Crystal & Symmetry & Functional & Result \\
\hline
MnFe$_5$Rh$_6$ & #65 & DFT-r2SCAN & EFG tensor eigenvalue V$_{zz}$ for Mn -0.11 ×10²¹ V/m²; EFG asymmetry (Mn) 0.35; unsigned quadrupole coupling constant (QCC) of Mn 0.863 MHz; highest nuclear quadrupole resonance frequency of manganese 0.253 MHz \\
GdZnIn & #194 & DFT-r2SCAN & EFG tensor eigenvalue V$_{zz}$ for Gd -6.68 ×10²¹ V/m²; EFG asymmetry (Gd) 0.00; unsigned quadrupole coupling constant (QCC) of Gd 205 MHz; highest nuclear quadrupole resonance frequency of gadolinium 103 MHz; EFG tensor eigenvalue V$_{zz}$ for Zn 5.16 ×10²¹ V/m²; EFG asymmetry (Zn) 0.00 \\
Na$_2$Ni(CO$_3$)(SO$_4$) & #11 & r²SCAN+U & EFG tensor eigenvalue V$_{zz}$ for Na 1.07 ×10²¹ V/m²; EFG asymmetry (Na) 0.72; unsigned quadrupole coupling constant (QCC) of Na 2.70 MHz; highest nuclear quadrupole resonance frequency of sodium 1.46 MHz; EFG tensor eigenvalue V$_{zz}$ for Ni 4.44 ×10²¹ V/m²; EFG asymmetry (Ni) 0.03 \\
CaRhSi$_3$ & #107 & DFT-r2SCAN & EFG tensor eigenvalue V$_{zz}$ for Ca 1.21 ×10²¹ V/m²; EFG asymmetry (Ca) 0.00; unsigned quadrupole coupling constant (QCC) of Ca 1.20 MHz; highest nuclear quadrupole resonance frequency of calcium 0.256 MHz; EFG tensor eigenvalue V$_{zz}$ for Rh -3.58 ×10²¹ V/m²; EFG asymmetry (Rh) 0.00 \\
YNi2Ge & P63/mmc & DFT-r2SCAN & EFG tensor eigenvalue V$_{zz}$ for Y -5.60 ×10²¹ V/m²; EFG asymmetry (Y) 0.00; EFG tensor eigenvalue V$_{zz}$ for Ni 1.56 ×10²¹ V/m²; EFG asymmetry (Ni) 0.00; unsigned quadrupole coupling constant (QCC) of Ni 6.13 MHz; highest nuclear quadrupole resonance frequency of nickel 3.06 MHz \\
MnRh$_8$Pt$_2$ & #12 & DFT-r2SCAN & EFG tensor eigenvalue V$_{zz}$ for Mn -0.23 ×10²¹ V/m²; EFG asymmetry (Mn) 0.65; unsigned quadrupole coupling constant (QCC) of Mn 1.86 MHz; highest nuclear quadrupole resonance frequency of manganese 0.521 MHz \\
La$_2$MgAu$_4$Sn & #164 & DFT-r2SCAN & EFG tensor eigenvalue V$_{zz}$ for La -2.28 ×10²¹ V/m²; EFG asymmetry (La) 0.00; unsigned quadrupole coupling constant (QCC) of La 11.4 MHz; highest nuclear quadrupole resonance frequency of lanthanum 2.44 MHz; EFG tensor eigenvalue V$_{zz}$ for Mg 3.05 ×10²¹ V/m²; EFG asymmetry (Mg) 0.00 \\
ScAg$_2$Ga & #194 & DFT-r2SCAN & EFG tensor eigenvalue V$_{zz}$ for Ga 9.68 ×10²¹ V/m²; EFG asymmetry (Ga) 0.00; unsigned quadrupole coupling constant (QCC) of Ga 40.0 MHz; highest nuclear quadrupole resonance frequency of gallium 20.0 MHz \\
Ag$_4$SF$_3$ & #13 & DFT-r2SCAN & EFG tensor eigenvalue V$_{zz}$ for S 7.01 ×10²¹ V/m²; EFG asymmetry (S) 0.77; unsigned quadrupole coupling constant (QCC) of S 11.8 MHz; highest nuclear quadrupole resonance frequency of sulfur 6.43 MHz \\
LaNiPdSnSb & #129 & DFT-r2SCAN & EFG tensor eigenvalue V$_{zz}$ for Sn -14.9 ×10²¹ V/m²; EFG asymmetry (Sn) 0.00; EFG tensor eigenvalue V$_{zz}$ for Sb 4.53 ×10²¹ V/m²; EFG asymmetry (Sb) 0.00; unsigned quadrupole coupling constant (QCC) of Sb 59.4 MHz; highest nuclear quadrupole resonance frequency of antimony 17.8 MHz \\
Cs$_2$TlMoF$_6$ & #225 & r²SCAN+U & EFG tensor eigenvalue V$_{zz}$ for Cs 0.00 ×10²¹ V/m²; EFG tensor eigenvalue V$_{zz}$ for Tl 0.00 ×10²¹ V/m²; EFG tensor eigenvalue V$_{zz}$ for Mo 0.00 ×10²¹ V/m²; EFG tensor eigenvalue V$_{zz}$ for F 7.07 ×10²¹ V/m²; EFG asymmetry (F) 0.00 \\
CaNi$_2$Ir$_3$ & #191 & DFT-r2SCAN & EFG tensor eigenvalue V$_{zz}$ for Ca 0.96 ×10²¹ V/m²; EFG asymmetry (Ca) 0.00; unsigned quadrupole coupling constant (QCC) of Ca 0.950 MHz; highest nuclear quadrupole resonance frequency of calcium 0.204 MHz; EFG tensor eigenvalue V$_{zz}$ for Ni -0.79 ×10²¹ V/m²; EFG asymmetry (Ni) 0.00 \\
RbBiHgTe$_3$ & #63 & r²SCAN+rVV10 & EFG tensor eigenvalue V$_{zz}$ for Rb 0.49 ×10²¹ V/m²; EFG asymmetry (Rb) 0.85; unsigned quadrupole coupling constant (QCC) of Rb 1.57 MHz; highest nuclear quadrupole resonance frequency of rubidium 0.877 MHz; EFG tensor eigenvalue V$_{zz}$ for Bi 14.8 ×10²¹ V/m²; EFG asymmetry (Bi) 0.15 \\
TiPt & Cmcm & DFT-r2SCAN & EFG tensor eigenvalue V$_{zz}$ for Ti 1.36 ×10²¹ V/m²; EFG asymmetry (Ti) 0.39; unsigned quadrupole coupling constant (QCC) of Ti 8.12 MHz; highest nuclear quadrupole resonance frequency of titanium 1.71 MHz \\
W$_3$MoSe$_4$S$_4$ & #187 & r²SCAN+rVV10 & EFG tensor eigenvalue V$_{zz}$ for Mo -8.45 ×10²¹ V/m²; EFG asymmetry (Mo) 0.00; unsigned quadrupole coupling constant (QCC) of Mo 4.49 MHz; highest nuclear quadrupole resonance frequency of molybdenum 1.35 MHz \\
CsYGeSe$_3$ & #11 & r²SCAN+rVV10 & EFG tensor eigenvalue V$_{zz}$ for Ge -8.50 ×10²¹ V/m²; EFG asymmetry (Ge) 0.30; unsigned quadrupole coupling constant (QCC) of Ge 40.3 MHz; highest nuclear quadrupole resonance frequency of germanium 6.67 MHz \\
HfZrTiNi$_2$Pd$_2$As$_4$ & #6 & DFT-r2SCAN & EFG tensor eigenvalue V$_{zz}$ for Hf -8.75 ×10²¹ V/m²; EFG asymmetry (Hf) 0.20; unsigned quadrupole coupling constant (QCC) of Hf 713 MHz; highest nuclear quadrupole resonance frequency of hafnium 152 MHz; EFG tensor eigenvalue V$_{zz}$ for Zr -5.54 ×10²¹ V/m²; EFG asymmetry (Zr) 0.79 \\
BaYAuSe$_3$ & #62 & r²SCAN+rVV10 & EFG tensor eigenvalue V$_{zz}$ for Ba 4.76 ×10²¹ V/m²; EFG asymmetry (Ba) 0.19; unsigned quadrupole coupling constant (QCC) of Ba 27.2 MHz; highest nuclear quadrupole resonance frequency of barium 13.7 MHz; EFG tensor eigenvalue V$_{zz}$ for Y -2.85 ×10²¹ V/m²; EFG asymmetry (Y) 0.69 \\
Ta2GeC & R3m & DFT-r2SCAN & EFG tensor eigenvalue V$_{zz}$ for Ge -10.1 ×10²¹ V/m²; EFG asymmetry (Ge) 0.00; unsigned quadrupole coupling constant (QCC) of Ge 48.1 MHz; highest nuclear quadrupole resonance frequency of germanium 8.01 MHz; EFG tensor eigenvalue V$_{zz}$ for C -0.13 ×10²¹ V/m²; EFG asymmetry (C) 0.00 \\
La$_3$Ni$_3$Si$_2$ & #62 & DFT-r2SCAN & EFG tensor eigenvalue V$_{zz}$ for Si -2.26 ×10²¹ V/m²; EFG asymmetry (Si) 0.55 \\
C11H16Cl2N2O2Zn & P-1 & r²SCAN+rVV10 & EFG tensor eigenvalue V$_{zz}$ for Zn -3.46 ×10²¹ V/m²; EFG asymmetry (Zn) 0.50; unsigned quadrupole coupling constant (QCC) of Zn 10.2 MHz; highest nuclear quadrupole resonance frequency of zinc 2.93 MHz \\
V$_5$Mn$_4$Ga & #123 & DFT-r2SCAN & EFG tensor eigenvalue V$_{zz}$ for Ga -3.57 ×10²¹ V/m²; EFG asymmetry (Ga) 0.00; unsigned quadrupole coupling constant (QCC) of Ga 14.8 MHz; highest nuclear quadrupole resonance frequency of gallium 7.38 MHz \\
CuUCl$_6$ & #12 & r²SCAN+U+rVV10 & EFG tensor eigenvalue V$_{zz}$ for Cu 2.06 ×10²¹ V/m²; EFG asymmetry (Cu) 0.29; unsigned quadrupole coupling constant (QCC) of Cu 11.0 MHz; highest nuclear quadrupole resonance frequency of copper 5.56 MHz \\
SrTe3O8 & C2/c & DFT-r2SCAN & EFG tensor eigenvalue V$_{zz}$ for Sr 5.23 ×10²¹ V/m²; EFG asymmetry (Sr) 0.41; unsigned quadrupole coupling constant (QCC) of Sr 38.5 MHz; highest nuclear quadrupole resonance frequency of strontium 6.34 MHz \\
La2Pd2Si3 & Cmcm & DFT-r2SCAN & EFG tensor eigenvalue V$_{zz}$ for Pd -2.72 ×10²¹ V/m²; EFG asymmetry (Pd) 0.77; unsigned quadrupole coupling constant (QCC) of Pd 43.5 MHz; highest nuclear quadrupole resonance frequency of palladium 11.9 MHz \\
InAtBr$_2$ & #12 & r²SCAN+rVV10 & EFG tensor eigenvalue V$_{zz}$ for Br -26.4 ×10²¹ V/m²; EFG asymmetry (Br) 0.38; unsigned quadrupole coupling constant (QCC) of Br 197 MHz; highest nuclear quadrupole resonance frequency of bromine 101 MHz \\
LaCr$_2$P$_2$ & #139 & DFT-r2SCAN & EFG tensor eigenvalue V$_{zz}$ for La -3.54 ×10²¹ V/m²; EFG asymmetry (La) 0.00; unsigned quadrupole coupling constant (QCC) of La 17.6 MHz; highest nuclear quadrupole resonance frequency of lanthanum 3.78 MHz; EFG tensor eigenvalue V$_{zz}$ for Cr 2.68 ×10²¹ V/m²; EFG asymmetry (Cr) 0.00 \\
RhGaAl$_4$ & #141 & DFT-r2SCAN & EFG tensor eigenvalue V$_{zz}$ for Ga 1.09 ×10²¹ V/m²; EFG asymmetry (Ga) 0.00; unsigned quadrupole coupling constant (QCC) of Ga 4.51 MHz; highest nuclear quadrupole resonance frequency of gallium 2.25 MHz; EFG tensor eigenvalue V$_{zz}$ for Al -2.10 ×10²¹ V/m²; EFG asymmetry (Al) 0.81 \\
K$_5$TaO$_5$ & #15 & DFT-r2SCAN & EFG tensor eigenvalue V$_{zz}$ for Ta -23.7 ×10²¹ V/m²; EFG asymmetry (Ta) 0.09; unsigned quadrupole coupling constant (QCC) of Ta 1816 MHz; highest nuclear quadrupole resonance frequency of tantalum 389 MHz \\
C$_2$H$_4$Ba$_2$F$_2$O$_6$S$_2$ & #14 & r²SCAN+rVV10 & EFG tensor eigenvalue V$_{zz}$ for S -2.33 ×10²¹ V/m²; EFG asymmetry (S) 0.42; unsigned quadrupole coupling constant (QCC) of S 3.90 MHz; highest nuclear quadrupole resonance frequency of sulfur 2.01 MHz; EFG tensor eigenvalue V$_{zz}$ for F -1.26 ×10²¹ V/m²; EFG asymmetry (F) 0.95 \\
ZnAl2Te2Se2 & P1 & r²SCAN+rVV10 & EFG tensor eigenvalue V$_{zz}$ for Zn 0.38 ×10²¹ V/m²; EFG asymmetry (Zn) 0.44; unsigned quadrupole coupling constant (QCC) of Zn 1.12 MHz; highest nuclear quadrupole resonance frequency of zinc 0.326 MHz \\
C$_{12}$H$_{12}$Br$_3$N$_2$Sb & #2 & r²SCAN+rVV10 & EFG tensor eigenvalue V$_{zz}$ for Sb 12.0 ×10²¹ V/m²; EFG asymmetry (Sb) 0.93; unsigned quadrupole coupling constant (QCC) of Sb 158 MHz; highest nuclear quadrupole resonance frequency of antimony 42.3 MHz \\